Ba₃AgAu₂ (#65) was studied in r²SCAN, where its 400–700 nm absorption cross section per volume of a sphere in water in the small-particle limit equals 29 μm²/μm³ and its 700–1350 nm absorption cross section per volume of a sphere in water in the small-particle limit equals 16 μm²/μm³.

MoRuB (#62) was studied in r²SCAN, where its 400–700 nm absorption cross section per volume of a sphere in water in the small-particle limit equals 7.0 μm²/μm³ and its 700–1350 nm absorption cross section per volume of a sphere in water in the small-particle limit equals 2.7 μm²/μm³.

Within r²SCAN, Sc₄C (#164) is found to have a 400–700 nm absorption cross section per volume of a sphere in water in the small-particle limit of 17 μm²/μm³ and a 700–1350 nm absorption cross section per volume of a sphere in water in the small-particle limit of 6.0 μm²/μm³.

Y₄AsTe₃ (#139) was studied in r2SCAN+rVV10, where its 400–700 nm absorption cross section per volume of a sphere in water in the small-particle limit equals 14 μm²/μm³ and its 700–1350 nm absorption cross section per volume of a sphere in water in the small-particle limit equals 24 μm²/μm³.

full-Heusler Rh₂MnPb was studied in r²SCAN, where its 400–700 nm absorption cross section per volume of a sphere in water in the small-particle limit equals 15 μm²/μm³ and its 700–1350 nm absorption cross section per volume of a sphere in water in the small-particle limit equals 6.9 μm²/μm³.

Ba₂Mg₂Zn₃ (#12) was studied in r²SCAN, where its 400–700 nm absorption cross section per volume of a sphere in water in the small-particle limit equals 19 μm²/μm³ and its 700–1350 nm absorption cross section per volume of a sphere in water in the small-particle limit equals 5.0 μm²/μm³.

Within r²SCAN, MgPd2In (Fm-3m) is found to have a 400–700 nm absorption cross section per volume of a sphere in water in the small-particle limit of 40 μm²/μm³ and a 700–1350 nm absorption cross section per volume of a sphere in water in the small-particle limit of 1.4 μm²/μm³.

Within r²SCAN, Mg₄Zr (#139) is found to have a 400–700 nm absorption cross section per volume of a sphere in water in the small-particle limit of 9.8 μm²/μm³ and a 700–1350 nm absorption cross section per volume of a sphere in water in the small-particle limit of 3.1 μm²/μm³.

Within r²SCAN, CaMg2Cu4 (I4/mmm) is found to have a 400–700 nm absorption cross section per volume of a sphere in water in the small-particle limit of 23 μm²/μm³ and a 700–1350 nm absorption cross section per volume of a sphere in water in the small-particle limit of 2.5 μm²/μm³.

La₂Mg₃Ru₂ (#12) was studied in r²SCAN, where its 400–700 nm absorption cross section per volume of a sphere in water in the small-particle limit equals 14 μm²/μm³ and its 700–1350 nm absorption cross section per volume of a sphere in water in the small-particle limit equals 4.5 μm²/μm³.

Ti₆Nb₅Pt (#71) was studied in r²SCAN, where its 400–700 nm absorption cross section per volume of a sphere in water in the small-particle limit equals 14 μm²/μm³ and its 700–1350 nm absorption cross section per volume of a sphere in water in the small-particle limit equals 4.1 μm²/μm³.

PdSnSe (#198) was studied in r²SCAN, where its 400–700 nm absorption cross section per volume of a sphere in water in the small-particle limit equals 12 μm²/μm³ and its 700–1350 nm absorption cross section per volume of a sphere in water in the small-particle limit equals 3.9 μm²/μm³.

Sr₂Au₄In₃Al (#115) was studied in r²SCAN, where its 400–700 nm absorption cross section per volume of a sphere in water in the small-particle limit equals 26 μm²/μm³ and its 700–1350 nm absorption cross section per volume of a sphere in water in the small-particle limit equals 4.9 μm²/μm³.

Pd₂InTe₃ (#164) was studied in r2SCAN+rVV10, where its 400–700 nm absorption cross section per volume of a sphere in water in the small-particle limit equals 17 μm²/μm³ and its 700–1350 nm absorption cross section per volume of a sphere in water in the small-particle limit equals 3.8 μm²/μm³.

Within r²SCAN, Sc5CuAg4 (P4/mmm) is found to have a 400–700 nm absorption cross section per volume of a sphere in water in the small-particle limit of 27 μm²/μm³ and a 700–1350 nm absorption cross section per volume of a sphere in water in the small-particle limit of 10 μm²/μm³.

ScCoPdSn (#216) was studied in r²SCAN, where its 400–700 nm absorption cross section per volume of a sphere in water in the small-particle limit equals 15 μm²/μm³ and its 700–1350 nm absorption cross section per volume of a sphere in water in the small-particle limit equals 6.1 μm²/μm³.